Computed values

According to PET-OMAD-S (machine-learned potential), Ta2NbTiSi4 (Pmm2) has a cell volume V (8 atoms) of 122.9 Å³.